According to r²SCAN, TiPd6Al in P4/mmm has a states at the Fermi level of 0.40 per eV per atom. At the r²SCAN level, Ca₂Pt₃Ge₅ in Ibam shows a states at the Fermi level of 0.31 per eV per atom. According to r²SCAN, Sr₃O₂F in Cmcm has a states at the Fermi level of 0.13 per eV per atom. According to r²SCAN, Zr₃FeIr₂Ga₂Al in Cm has a states at the Fermi level of 0.26 per eV per atom. According to r²SCAN, ScZr₃Nb in P1̄ has a states at the Fermi level of 0.93 per eV per atom. At the r2SCAN+rVV10 level, AgPtSe₄ in Imma shows a states at the Fermi level of 0.32 per eV per atom. According to r²SCAN, Zr₂Co₃Cu in P6₃/mmc has a states at the Fermi level of 1.01 per eV per atom. At the r2SCAN+rVV10 level, Rb₃U₃TiS₈ in R3̄m shows a states at the Fermi level of 0.29 per eV per atom.